Na₄Tl₃InO₈ (sodium thallium indium oxide) (R3̄m, #166) was studied in r2SCAN shifted to the HSE06 gap, where its theoretical optical absorption onset relative to E_g equals 0.70 eV, its direct optical absorption onset E_onset at 10 μm⁻¹ equals 3.32 eV, its optical absorption coefficient for vertical transitions at a wavelength of 589 nm equals 0.00 per μm and its photovoltaic efficiency limit of a 0.5 μm film from direct optical transitions equals 7.8 %.
Within r2SCAN shifted to the HSE06 gap, Sr₄Ti₃IrO₁₂ (strontium titanium iridium oxide) (P4/m, #83) is found to have a theoretical optical absorption onset relative to E_g of 0.57 eV, a direct optical absorption onset E_onset at 10 μm⁻¹ of 2.16 eV, an optical absorption coefficient for vertical transitions at a wavelength of 589 nm of 0.13 per μm and a photovoltaic efficiency limit of a 0.5 μm film from direct optical transitions of 13.7 %.
Within r2SCAN+rVV10 shifted to the HSE06 gap, C₁₄H₂₀CuN₄O₁₂Zn (P1̄, #2) is found to have a theoretical optical absorption onset relative to E_g of 0.60 eV, a direct optical absorption onset E_onset at 10 μm⁻¹ of 3.36 eV, an optical absorption coefficient for vertical transitions at a wavelength of 589 nm of 0.00 per μm and a photovoltaic efficiency limit of a 0.5 μm film from direct optical transitions of 3.5 %.
C₁₄H₁₄B₂CuN₂O₈S₄ (P1̄, #2) was studied in r2SCAN+rVV10 shifted to the HSE06 gap, where its theoretical optical absorption onset relative to E_g equals 0.96 eV, its direct optical absorption onset E_onset at 10 μm⁻¹ equals 3.44 eV, its optical absorption coefficient for vertical transitions at a wavelength of 589 nm equals 0.00 per μm and its photovoltaic efficiency limit of a 0.5 μm film from direct optical transitions equals 6.5 %.
Fe₂H₃KMo₂O₁₀ (C2/m, #12) was studied in r2SCAN+U shifted to the HSE06 gap, where its theoretical optical absorption onset relative to E_g equals 0.11 eV, its direct optical absorption onset E_onset at 10 μm⁻¹ equals 4.18 eV, its optical absorption coefficient for vertical transitions at a wavelength of 589 nm equals 0.00 per μm and its photovoltaic efficiency limit of a 0.5 μm film from direct optical transitions equals 4.9 %.
Ca3UP4 (P2/c) was studied in r2SCAN shifted to the HSE06 gap, where its theoretical optical absorption onset relative to E_g equals 0.17 eV, its direct optical absorption onset E_onset at 10 μm⁻¹ equals 1.78 eV, its optical absorption coefficient for vertical transitions at a wavelength of 589 nm equals 33 per μm and its photovoltaic efficiency limit of a 0.5 μm film from direct optical transitions equals 26.1 %.
GeHSi₂ (P3̄m1, #164) was studied in r2SCAN+rVV10 shifted to the HSE06 gap, where its theoretical optical absorption onset relative to E_g equals 0.26 eV, its direct optical absorption onset E_onset at 10 μm⁻¹ equals 3.08 eV, its optical absorption coefficient for vertical transitions at a wavelength of 589 nm equals 0.53 per μm and its photovoltaic efficiency limit of a 0.5 μm film from direct optical transitions equals 16.7 %.
AsKSe₂ (Cc, #9) was studied in r2SCAN+rVV10 shifted to the HSE06 gap, where its theoretical optical absorption onset relative to E_g equals 0.12 eV, its direct optical absorption onset E_onset at 10 μm⁻¹ equals 2.84 eV, its optical absorption coefficient for vertical transitions at a wavelength of 589 nm equals 0.00 per μm and its photovoltaic efficiency limit of a 0.5 μm film from direct optical transitions equals 13.1 %.
Within r2SCAN+rVV10 shifted to the HSE06 gap, Na3Pb2PaSe6 (C2/m) is found to have a theoretical optical absorption onset relative to E_g of 0.43 eV, a direct optical absorption onset E_onset at 10 μm⁻¹ of 3.02 eV, an optical absorption coefficient for vertical transitions at a wavelength of 589 nm of 0.00 per μm and a photovoltaic efficiency limit of a 0.5 μm film from direct optical transitions of 9.0 %.
NaAgRuCl₆ (sodium silver ruthenium chloride) (P3̄1c, #163) was studied in r2SCAN shifted to the HSE06 gap, where its theoretical optical absorption onset relative to E_g equals 0.04 eV, its direct optical absorption onset E_onset at 10 μm⁻¹ equals 1.83 eV, its optical absorption coefficient for vertical transitions at a wavelength of 589 nm equals 2.8 per μm and its photovoltaic efficiency limit of a 0.5 μm film from direct optical transitions equals 31.1 %.
Ca₃AlN₃ (calcium aluminum nitride) (Cmcm, #63) was studied in r2SCAN shifted to the HSE06 gap, where its theoretical optical absorption onset relative to E_g equals 0.29 eV, its direct optical absorption onset E_onset at 10 μm⁻¹ equals 2.48 eV, its optical absorption coefficient for vertical transitions at a wavelength of 589 nm equals 5.4 per μm and its photovoltaic efficiency limit of a 0.5 μm film from direct optical transitions equals 22.5 %.
SrAuScTe₃ (strontium gold scandium telluride) (P2₁/m, #11) was studied in r2SCAN+rVV10 shifted to the HSE06 gap, where its theoretical optical absorption onset relative to E_g equals 0.18 eV, its direct optical absorption onset E_onset at 10 μm⁻¹ equals 2.07 eV, its optical absorption coefficient for vertical transitions at a wavelength of 589 nm equals 11 per μm and its photovoltaic efficiency limit of a 0.5 μm film from direct optical transitions equals 17.1 %.
V2O3F (Amm2) was studied in r2SCAN+U shifted to the HSE06 gap, where its theoretical optical absorption onset relative to E_g equals 0.07 eV, its direct optical absorption onset E_onset at 10 μm⁻¹ equals 2.20 eV, its optical absorption coefficient for vertical transitions at a wavelength of 589 nm equals 2.9 per μm and its photovoltaic efficiency limit of a 0.5 μm film from direct optical transitions equals 20.5 %.
BrCl₄Os (P1̄, #2) was studied in r2SCAN+rVV10 shifted to the HSE06 gap, where its theoretical optical absorption onset relative to E_g equals 0.06 eV, its direct optical absorption onset E_onset at 10 μm⁻¹ equals 1.88 eV, its optical absorption coefficient for vertical transitions at a wavelength of 589 nm equals 20 per μm and its photovoltaic efficiency limit of a 0.5 μm film from direct optical transitions equals 27.2 %.
PmAg₂PuO₆ (promethium silver plutonium oxide) (R3̄, #148) was studied in r2SCAN shifted to the HSE06 gap (remark: 4f levels left out), where its theoretical optical absorption onset relative to E_g equals 0.02 eV, its direct optical absorption onset E_onset at 10 μm⁻¹ equals 2.48 eV, its optical absorption coefficient for vertical transitions at a wavelength of 589 nm equals 0.00 per μm and its photovoltaic efficiency limit of a 0.5 μm film from direct optical transitions equals 14.5 %.
Tb₆NiBr₁₀ (terbium nickel bromide) (P1̄, #2) was studied in r2SCAN+rVV10 shifted to the HSE06 gap (remark: 4f levels left out), where its theoretical optical absorption onset relative to E_g equals 0.11 eV, its direct optical absorption onset E_onset at 10 μm⁻¹ equals 1.14 eV, its optical absorption coefficient for vertical transitions at a wavelength of 589 nm equals 9.5 per μm and its photovoltaic efficiency limit of a 0.5 μm film from direct optical transitions equals 23.6 %.
TlSbSe2 (P21/m) was studied in r2SCAN+rVV10 shifted to the HSE06 gap, where its theoretical optical absorption onset relative to E_g equals 0.08 eV, its direct optical absorption onset E_onset at 10 μm⁻¹ equals 1.68 eV, its optical absorption coefficient for vertical transitions at a wavelength of 589 nm equals 24 per μm and its photovoltaic efficiency limit of a 0.5 μm film from direct optical transitions equals 28.1 %.
Within r2SCAN shifted to the HSE06 gap, CuNaS₂SeZr (Cmcm, #63) is found to have a theoretical optical absorption onset relative to E_g of 0.02 eV, a direct optical absorption onset E_onset at 10 μm⁻¹ of 2.44 eV, an optical absorption coefficient for vertical transitions at a wavelength of 589 nm of 5.8 per μm and a photovoltaic efficiency limit of a 0.5 μm film from direct optical transitions of 29.2 %.
BrI₂Tl₃ (Immm, #71) was studied in r2SCAN shifted to the HSE06 gap+SOC, where its theoretical optical absorption onset relative to E_g equals 0.04 eV, its direct optical absorption onset E_onset at 10 μm⁻¹ equals 3.04 eV, its optical absorption coefficient for vertical transitions at a wavelength of 589 nm equals 0.00 per μm and its photovoltaic efficiency limit of a 0.5 μm film from direct optical transitions equals 16.2 %.
Within r2SCAN shifted to the HSE06 gap, CoLa₃S₇Si (P6₃, #173) is found to have a theoretical optical absorption onset relative to E_g of 0.97 eV, a direct optical absorption onset E_onset at 10 μm⁻¹ of 3.24 eV, an optical absorption coefficient for vertical transitions at a wavelength of 589 nm of 0.20 per μm and a photovoltaic efficiency limit of a 0.5 μm film from direct optical transitions of 9.0 %.
Within r2SCAN shifted to the HSE06 gap, YWN3 (Ama2) is found to have a theoretical optical absorption onset relative to E_g of 0.31 eV, a direct optical absorption onset E_onset at 10 μm⁻¹ of 3.46 eV, an optical absorption coefficient for vertical transitions at a wavelength of 589 nm of 0.00 per μm and a photovoltaic efficiency limit of a 0.5 μm film from direct optical transitions of 6.1 %.
In₂Po₅ (C2/m, #12) was studied in r2SCAN+rVV10 shifted to the HSE06 gap, where its theoretical optical absorption onset relative to E_g equals 0.21 eV, its direct optical absorption onset E_onset at 10 μm⁻¹ equals 1.23 eV, its optical absorption coefficient for vertical transitions at a wavelength of 589 nm equals 52 per μm and its photovoltaic efficiency limit of a 0.5 μm film from direct optical transitions equals 20.6 %.
SiAs4Te7 (P-3m1) was studied in r2SCAN+rVV10 shifted to the HSE06 gap, where its theoretical optical absorption onset relative to E_g equals 0.04 eV, its direct optical absorption onset E_onset at 10 μm⁻¹ equals 0.50 eV, its optical absorption coefficient for vertical transitions at a wavelength of 589 nm equals 130 per μm and its photovoltaic efficiency limit of a 0.5 μm film from direct optical transitions equals 6.4 %.
Tl2TiI2Br4 (I4/mmm) was studied in r2SCAN+rVV10 shifted to the HSE06 gap, where its theoretical optical absorption onset relative to E_g equals 0.30 eV, its direct optical absorption onset E_onset at 10 μm⁻¹ equals 2.46 eV, its optical absorption coefficient for vertical transitions at a wavelength of 589 nm equals 0.090 per μm and its photovoltaic efficiency limit of a 0.5 μm film from direct optical transitions equals 16.0 %.